LiCaBi (#62) by HSE06+D3 → formation enthalpy -1.0 eV/atom